DFT results

monoclinic Br3 Ca1 Cl1 In1 Tl1 (space group Cm, No. 8) was studied in DFT-LDA (remark: doubtful: it relaxed to a cell whose proportions differ from the given one's by over 8%), where its cell volume (Z = 2) equals 407.5 Å³ and its volume per atom equals 29.11 Å³.
Within r²SCAN, monoclinic Bi7 Cs3 Se12 (space group Cm, No. 8) is found to have a unit cell volume (44 atoms) of 1490 Å³ and a volume per atom of 33.86 Å³.
rhombohedral S6 Se20 Sr27 (space group R3̄m, No. 166) was studied in r2SCANh, where its unit cell volume (hexagonal axes, Z = 3) equals 4869 Å³ and its volume per atom equals 30.62 Å³.
Within GGA-PBEsol, rhombohedral Hg2 Mg1 Se4 Zn1 (space group R3m, No. 160) is found to have a unit cell volume (hexagonal axes) of 635.2 Å³ and a number of atoms in the cell of 24.
trigonal Hf1 Pt2 Se5 Te1 (space group P3m1, No. 156) was studied in r2SCAN+rVV10, where its volume of the unit cell equals 210.2 Å³ and its number of atoms in the cell equals 9.
Within r2SCAN+D4, tetragonal Ag1 Cs1 I2 (space group P4/nmm, No. 129) is found to have a volume of the conventional unit cell of 339.3 Å³ and a number of formula units Z of 2.
trigonal As1 Ga2 Sb1 (space group P3m1, No. 156) was studied in PET-OMAD-S+D3(BJ) (machine-learned potential), where its conventional cell volume equals 98.66 Å³, its number of formula units Z equals 1 and its volume per atom equals 24.67 Å³.
Within r2SCAN+rVV10, monoclinic Hf1 Nb2 Se5 Te1 (space group Cm, No. 8) is found to have a conventional cell volume (18 atoms) of 429.8 Å³ and a volume per atom of 23.88 Å³.
Within r²SCAN, hexagonal Al1 C2 Sn1 Zr4 (space group P6̄m2, No. 187) is found to have a volume of the unit cell of 141.8 Å³ and a number of formula units Z of 1.
Within PET-OMAD-S (machine-learned potential), cubic CsPbBr3 (space group Pm-3m) is found to have a cell volume of 202.6 Å³ and a number of atoms in the cell of 5.
rhombohedral Au1 Mo2 N1 (space group R3̄m, No. 166) was studied in r²SCAN, where its unit cell volume (hexagonal axes) equals 319.9 Å³ and its number of atoms in the cell equals 24.
tetragonal Ca1 Cl4 Rb2 (space group I4/mmm, No. 139) was studied in r2SCAN+rVV10, where its unit-cell volume equals 456.8 Å³, its number of atoms in the cell equals 14 and its volume per atom equals 32.63 Å³.
ZnCdTe2 (space group P-4m2) was studied in GGA-PBE, where its cell volume V equals 132.0 Å³ and its number of atoms in the cell equals 4.
Within LAK, double perovskite Sr₂GaTaO₆ (space group Fm3̄m, No. 225) is found to have a cell volume V of 503.9 Å³ and a number of atoms in the cell of 40.
rhombohedral Ga3 In2 P5 (space group R3m, No. 160) was studied in MACE-MPA-0 (machine-learned potential), where its volume of the unit cell (hexagonal axes) equals 696.6 Å³ and its number of formula units Z equals 3.
Within r²SCAN, hexagonal Hf1 Li1 Se2 (space group P6₃/mmc, No. 194) is found to have a cell volume of 158.0 Å³ and a number of formula units Z of 2.
cubic Ca1 Mo2 O4 (space group Fd3̄m, No. 227) was studied in r2SCAN+U, where its cell volume equals 764.4 Å³, its number of formula units Z equals 8 and its volume per atom equals 13.65 Å³.
tetragonal B2 Cs1 Ir2 (space group P4/mmm, No. 123) was studied in r2SCAN+rVV10, where its unit cell volume (Z = 1) equals 97.85 Å³.
hexagonal Au5 Ba1 (space group P6/mmm, No. 191) was studied in DFT-LDA, where its unit cell volume (Z = 1) equals 124.6 Å³.
orthorhombic Co1 Mo4 Nb1 (space group Cmmm, No. 65) was studied in GGA-PBEsol, where its volume of the unit cell (Z = 2) equals 179.4 Å³.
CaPd4Au8 (space group I4/mmm) was studied in r²SCAN, where its conventional cell volume (26 atoms) equals 472.2 Å³.
trigonal C4 Hf1 Si2 Ta1 (space group P3m1, No. 156) was studied in vdW-DF-cx, where its unit cell volume equals 101.1 Å³ and its number of formula units Z equals 1.
Within PET-MAD-S 1.6 (machine-learned potential), TiLi (space group P4/nmm) is found to have a unit-cell volume (Z = 2) of 74.28 Å³.
Within PET-OMat-S+D3(BJ) (machine-learned potential), trigonal Ga2 Se1 Te1 (space group P3m1, No. 156) is found to have a volume of the unit cell of 216.8 Å³, a number of formula units Z of 2 and a volume per atom of 27.10 Å³.